First-principles data

When YAl3O6 [C2/c] (at 600 K) is calculated with DFT-r2SCAN, the a-axis lattice thermal conductivity is 4.2 W m⁻¹ K⁻¹, the lattice thermal conductivity κl in the b direction is 4.0 W m⁻¹ K⁻¹ and the c-axis lattice thermal conductivity is 5.2 W m⁻¹ K⁻¹.

We ran DFT-r2SCAN on Cd substituting for Cu in CuCNS [P63mc] (1 in 8) and found that its substitution energy E_sub is 1.86 eV.